Calculated properties

Calculations on Sr2Ca2Mg2SbAsP2 [Cm] with MACE-MPA-0 (machine-learned potential) yield a volume of 27 Å³/atom.
With r²SCAN+U, we obtain for CrFe$_2$O$_{12}$P$_3$ [R-3c, rhombohedral] a principal EFG component V$_{zz}$ at the P site of 2.25 ×10²¹ V/m² and a quadrupole asymmetry parameter for phosphorus of 0.48.
With r2SCAN meta-GGA, we obtain for Sr2AlGe2 [C2/m] a shortest Ge–Ge bond length of 2.47 Å, a minimum aluminum–germanium bond distance d$_{min}$ of 2.50 Å and a minimum strontium–germanium bond distance d$_{min}$ of 3.19 Å.
Calculations on $\mathrm{C_{O}}$ in argutite (germanium dioxide) (in the growth that favours it most) with r²SCAN with HSE06 band edges (remark: further charges may be stable) yield a defect formation energy with E$_F$ halfway between the VBM and CBM of 4.88 eV.
Calculations on LiO$_5$Sc$_4$ [I4/m, tetragonal] with r²SCAN+rVV10 yield a volume of 10 Å³/atom.
Calculations on PtSSe [P3m1, trigonal] with r²SCAN with spin–orbit coupling (remark: The undoped crystal's own electrons and holes change the coefficient by 10 μV/K or more up to 10¹⁸ per cm³ at 300 K, up to 10¹⁹ at 600 K and up to 10²⁰ at 900 K, and the second set's often at heavier doping and lower temperature too. Those values, of which some even have their sign reversed, hang on the gap, and on giving electrons and holes the same relaxation time. r2SCAN usually makes a gap too narrow. HSE06 gives these bands a gap of 0.58 eV) yield a thermopower of the undoped material at 300 K assuming DOS-proportional scattering of -215 μV K⁻¹, a thermopower of the undoped material at 600 K assuming DOS-proportional scattering of -41 μV K⁻¹ and a thermopower of the undoped material at 900 K assuming DOS-proportional scattering of 14 μV K⁻¹.
Calculations on K$_2$S$_6$TaZr [Fm-3m, cubic] with r2SCAN meta-GGA yield a volume of 24 Å³/atom.
Calculations on Hf$_4$Ir$_5$Y [P4/mmm, tetragonal] with r2SCAN meta-GGA yield a free-carrier plasma frequency of 4.48 eV, an rms electron group velocity at E$_F$ of 4.64 ×10⁵ m/s, a bulk resistivity × electron mean free path of 12.7 ×10⁻¹⁶ Ω m², a minimum plasma frequency of 1.35 eV, a largest principal plasma frequency of 5.40 eV and a product of resistivity and electron mean free path along the most favourable axis of 8.90 ×10⁻¹⁶ Ω m².
Calculations on BeCd$_2$MgTe$_4$ [P-42m, tetragonal] (-0.8% biaxial strain in the (001) plane) with DFT (PBEsol) yield a volume of 30 Å³/atom.
Calculations on AgCrS$_4$Zr [Imma, orthorhombic] with HSE06 hybrid DFT yield a theoretical band gap E$_g$ of 1.4 eV.
With r²SCAN with HSE06 band edges, we obtain for $\mathrm{Mg_{Cd}}$ in ordered Mg$_{0.5}$Cd$_{0.5}$SiP$_2$ [I-4, tetragonal] (in the growth that favours it most) an E$_{form}$ at the VBM (q = 0) of -0.04 eV.
Calculations on Hg$_3$Zr$_5$ [P4/mmm, tetragonal] with r2SCAN meta-GGA yield a net magnetization of 0.0 μ_B/atom.
Calculations on conduction electrons in ordered BeSn$_{0.5}$Si$_{0.5}$P$_2$ [I-4, tetragonal] with r²SCAN with spin–orbit coupling yield an absolute Seebeck coefficient S(T = 600 K) at doping level N = 1e+18 cm⁻³ of -484 μV K⁻¹, an absolute Seebeck coefficient S(T = 600 K) at doping level N = 1e+19 cm⁻³ of -292 μV K⁻¹, an absolute Seebeck coefficient S(T = 600 K) at doping level N = 1e+20 cm⁻³ of -146 μV K⁻¹ and an absolute Seebeck coefficient S(T = 600 K) at doping level N = 1e+21 cm⁻³ of -82 μV K⁻¹.
Calculations on LiH [Fm-3m] with DFT (PBE) yield a TO phonon frequency at Γ of 584 cm-1. When LiH (Fm-3m) is measured, the zone-centre TO phonon is 590 cm⁻¹ (not a low-temperature value).
With r²SCAN+rVV10, we obtain for a self-trapped hole (STH) in F$_6$SnZr [P2/c, monoclinic] an energy gain of the trapped state over the delocalized state of 1.16 eV, a trap level above the valence band edge of 2.67 eV, a distortion energy E$_{dist}$ of 1.51 eV and a hopping barrier of 0.40 eV.
Calculations on NpPd$_2$Si$_2$ [I4/mmm, tetragonal] with HSE06 hybrid DFT yield a theoretical band gap E$_g$ of 0.0 eV.
Calculations on Nb4Mo2C3As3 [C2/c] with r2SCAN meta-GGA yield a PDOS(E$_F$) of niobium 4d orbitals per eV per atom of Nb of 0.67, a PDOS(E$_F$) of molybdenum 4d orbitals per eV per atom of Mo of 1.11, a PDOS(E$_F$) of carbon 2p orbitals per eV per atom of C of 0.085, a PDOS(E$_F$) of arsenic 4s orbitals per eV per atom of As of 0.020 and a PDOS(E$_F$) of arsenic 4p orbitals per eV per atom of As of 0.16.
Calculations on Cu2CdSnTe2S2 [Fmm2] with GW (G0W0@HSE06) yield a quasiparticle renormalization factor Z at the VBM of 0.74 and a QP renormalization factor Z$_{CBM}$ of 0.77.
Calculations on amorphous Si17Se68.1Te14.9 with HSE06 hybrid DFT (remark: a learned potential made the glass) yield a theoretical bandgap without tail states of 2.159 eV.
With r²SCAN with HSE06 band edges, we obtain for Mg on Li's site in LiNb3O8 [Cmcm] (remark: further charges may be stable) a N$_{unpaired}$ (q = +1) of 0.00 and a N$_{unpaired}$ (q = 0) of 1.
Calculations on C$_3$Ti$_2$W$_2$ [C2/m, monoclinic] with r2SCAN meta-GGA yield a real part of the relative permittivity at 633 nm of 4.8 and an imaginary dielectric function ε$_2$(633 nm) of 22.
Calculations on AgBaCa$_2$ [Immm, orthorhombic] with r2SCAN meta-GGA yield a principal EFG component V$_{zz}$ at the Ba site of -5.94 ×10²¹ V/m², a quadrupole asymmetry parameter for barium of 0.87, an unsigned quadrupole coupling constant (QCC) of Ba of 33.9 MHz, a highest nuclear quadrupole resonance frequency of barium of 19.0 MHz, a principal EFG component V$_{zz}$ at the Ca site of 1.51 ×10²¹ V/m² and a quadrupole asymmetry parameter for calcium of 0.35.
With r²SCAN with HSE06 band edges, we obtain for $\mathrm{O_{i}}$ in ilmenite-type magnesium metagermanate [R-3, rhombohedral] (remark: further charges may be stable) a N$_{unpaired}$ (q = +2) of 0.00, a N$_{unpaired}$ (q = +1) of 1, a N$_{unpaired}$ (q = 0) of 0.00 and a N$_{unpaired}$ (q = -2) of 0.00.
With r2SCAN meta-GGA, we obtain for Sc$_3$Zr$_2$ [C2/m, monoclinic] a PDOS(E$_F$) of scandium 3d orbitals per eV per atom of Sc of 0.69 and a PDOS(E$_F$) of zirconium 4d orbitals per eV per atom of Zr of 0.76.
Calculations on Cr$_2$Ni$_9$Sn [P4/mmm, tetragonal] with r²SCAN with spin–orbit coupling yield a spin-only magnetisation of 0.36 T.
Calculations on magnesium germanide [P4/nmm, tetragonal] with r2SCAN meta-GGA yield a PDOS(E$_F$) of germanium 4s orbitals per eV per atom of Ge of 0.015 and a PDOS(E$_F$) of germanium 4p orbitals per eV per atom of Ge of 0.55.
Calculations on the 121Sb Mössbauer spectrum of Y6SbP3S2 [C2/m] with r2SCAN meta-GGA yield an antimony isomer shift referenced to InSb of 1.49 mm/s, an e²qQ for Sb of -0.82 mm/s, a principal EFG component V$_{zz}$ at the Sb site of 1.87 ×10²¹ V/m² and a quadrupole asymmetry parameter for antimony of 0.39.
With r2SCAN meta-GGA, we obtain for AsCa$_2$Pd$_8$ [Amm2, orthorhombic] an unscreened Drude plasma energy of 3.47 eV, a smallest principal Drude plasma energy ħω_p of 2.38 eV, a negative of the ratio of the real to the imaginary part of the permittivity at 633 nm of 0.34, a percentage of solar radiation absorbed by an opaque slab of 37 %, a light transmittance τ$_v$ of a 10 nm layer of 25 % and a width of the energy range where the principal components of Re ε differ in sign of 0.00 eV.
Calculations on BiCuO$_2$ [P6$_3$/mmc, hexagonal] with DFT (PBEsol) (remark: doubtful) yield an average high-frequency dielectric constant of 6.900 and a direction-averaged n(0) of 2.627.
Calculations on LaFe6Ga6 [Immm] with r2SCAN meta-GGA yield a logarithmic volume derivative of the magnetic moment of 1.47 and a modulus of hydrostatic compression of 95.6 GPa.
With r2SCAN meta-GGA, we obtain for interstitial fluorine ($\mathrm{F_{i}}$) diffusion in corundum alumina (1- charge state) a 3D migration barrier of 2.41 eV.
With r2SCAN meta-GGA, we obtain for HoN$_7$Si$_4$Sr [P6$_3$mc, hexagonal] a valence-band separation E$_{v1}$ − E$_{v2}$ of 0.33 eV.